RaBa5Ta36O96 (C2) | r²SCAN | volume of the unit cell 3629 Å³ | number of formula units Z 2 | volume per atom 13.15 Å³
MgTi2Pt9 (P4/mmm) | HSE06 | volume of the conventional unit cell (12 atoms) 179.1 Å³
Cd2SO (P4/mmm) | r2SCAN+rVV10 | cell volume V (Z = 1) 66.77 Å³ | volume per atom 16.69 Å³
MgMnSeTe (Pmm2) | LDA (remark: not the ground state) | unit cell volume 111.7 Å³ | number of atoms in the cell 4
PbZrSn2O7 (P21/m) | MACE-MPA-0 (machine-learned potential) | cell volume (22 atoms) 327.7 Å³
CsK2NaGe2Si2 (Pnma) | r²SCAN | unit-cell volume 1055 Å³ | number of formula units Z 4
Ce2CoSe4 (P21) | r²SCAN | volume of the unit cell (Z = 2) 373.2 Å³ | volume per atom 26.66 Å³
fluorite-type purple plague | r²SCAN | unit cell volume (Z = 4) 217.1 Å³ | volume per atom 18.09 Å³
Cs2BaSrBi2 (P-4m2) | BLYP | unit cell volume 343.7 Å³ | number of formula units Z 1 | volume per atom 57.28 Å³
Br4Cl3F (Amm2) | r2SCAN+rVV10 | unit cell volume (16 atoms) 424.6 Å³
KLaTi2O6 (Amm2) | PW91 | conventional cell volume (20 atoms) 244.9 Å³ | volume per atom 12.25 Å³
K2Dy3O(BO3)3 (Cm) | PBEsol | unit-cell volume (Z = 2) 466.2 Å³ | volume per atom 12.95 Å³